Computed values

Q: What does SevenNet-l3i5 (machine-learned potential) give for alpha-SnCN₂H₅I₃ [Amm2, #38]?
A: The unit cell volume (Z = 2) is 525.0 Å³ and the volume per atom is 21.87 Å³.